DFT results

Ta (space group Fm-3m)
functional: PET-OMat-S (machine-learned potential)
volume of the conventional unit cell (4 atoms): 75.61 Å³

BaRhPdBi2 (space group P2_1/m)
functional: r²SCAN+rVV10
unit cell volume (Z = 2): 252.7 Å³
volume per atom: 25.27 Å³

Zr2InAl (space group Pmmm)
functional: SG4
cell volume V: 80.48 Å³
number of formula units Z: 1

Li5PSe (space group P4/mmm)
functional: DFT-r2SCAN
cell volume: 107.4 Å³
number of atoms in the cell: 7

CdZnSe2 (space group P3m1)
functional: Stillinger-Weber (force field)
volume of the conventional unit cell (16 atoms): 401.2 Å³
volume per atom: 25.08 Å³

PbHg2ZnSe4 (space group Pm)
functional: SevenNet-l3i5 (machine-learned potential)
conventional cell volume (Z = 1): 247.1 Å³
volume per atom: 30.89 Å³

gupeiite (Fe3Si)
functional: HSEsol
unit cell volume: 183.2 Å³
number of atoms in the cell: 16

IrGe (space group Pnma)
functional: DFT-HSE06
unit cell volume (Z = 4): 123.2 Å³

hexagonal ZnSe
functional: DFT-PBE
cell volume V: 94.00 Å³
number of atoms in the cell: 4

Tl3AlF6 (space group P-3m1)
functional: DFT-PBE
cell volume V: 397.4 Å³
number of formula units Z: 2
volume per atom: 19.87 Å³

AgInSiTe4 (space group I-4)
functional: r²SCAN+rVV10
conventional cell volume: 442.1 Å³
number of formula units Z: 2
volume per atom: 31.58 Å³

N3S4Cl (space group Fmm2)
functional: rev-vdW-DF2
cell volume V: 656.3 Å³
number of atoms in the cell: 32
volume per atom: 20.51 Å³

Ce(OH)2Cl (space group P2_1/m)
functional: r²SCAN+U
cell volume V (12 atoms): 157.2 Å³
volume per atom: 13.10 Å³

Zr2VN3 (space group P-3m1)
functional: DFT-PBEsol
remark: doubtful
unit cell volume (Z = 1): 64.11 Å³
volume per atom: 10.68 Å³

CaPbTi2O6 (space group Pmm2)
functional: DFT-r2SCAN
volume of the conventional unit cell: 129.7 Å³
number of formula units Z: 1

LaY2RhPd2Sn3 (space group Amm2)
functional: DFT-PBEsol
volume of the unit cell: 388.4 Å³
number of atoms in the cell: 18
volume per atom: 21.58 Å³

rock-salt MgSe (space group Fm-3m)
functional: AM05
volume of the unit cell: 165.8 Å³
number of formula units Z: 4

WC (space group P6_3mc)
functional: PET-OMAD-S (machine-learned potential)
unit-cell volume: 49.94 Å³
number of atoms in the cell: 4
volume per atom: 12.48 Å³

Sc2RuAl3 (space group P6_3/mmc)
functional: DFT-PBEsol
unit cell volume: 202.7 Å³
number of formula units Z: 2

Cs3La3Si2I4 (space group Cc)
functional: PET-OMat-S+D3(BJ) (machine-learned potential)
volume of the conventional unit cell: 2072 Å³
number of formula units Z: 4
volume per atom: 43.16 Å³

NiCoMoO6 (space group P312)
functional: r²SCAN+U
unit-cell volume: 90.90 Å³
number of atoms in the cell: 9

Fe3Al5 (space group P4/mmm)
functional: DFT-PBEsol
unit cell volume (Z = 1): 98.62 Å³

Co3Pt2Si5 (space group P4/mmm)
functional: PET-OMat-S (machine-learned potential)
unit cell volume: 123.4 Å³
number of formula units Z: 1
volume per atom: 12.34 Å³

ZrNbSiGe (space group Pmmm)
functional: DFT-r2SCAN
cell volume: 69.83 Å³
number of atoms in the cell: 4

Ca2RuSi2 (space group C2/m)
functional: DFT-r2SCAN
unit cell volume (Z = 4): 415.3 Å³
volume per atom: 20.76 Å³

Hf2(OH)2C (space group R-3m)
functional: r²SCAN+D4
conventional cell volume (hexagonal axes, Z = 3): 210.8 Å³

Nb2Br5Cl3 (space group Cc)
functional: r²SCAN+D4
volume of the unit cell: 1102 Å³
number of formula units Z: 4

Rh5Sn (space group Cmmm)
functional: DFT-r2SCAN
unit cell volume: 175.8 Å³
number of formula units Z: 2

MgCdS2 (space group Cm)
functional: DFT-r2SCAN
unit cell volume (16 atoms): 383.1 Å³

Au2AlGaS4 (space group I222)
functional: vdW-DF2
volume of the unit cell: 394.4 Å³
number of atoms in the cell: 16
volume per atom: 24.65 Å³

Ni8Sn (space group I4/mmm)
functional: DFT-r2SCAN
unit-cell volume: 205.9 Å³
number of formula units Z: 2

TiCoGe (space group Pnma)
functional: r²SCAN+rVV10
cell volume V: 161.5 Å³
number of formula units Z: 4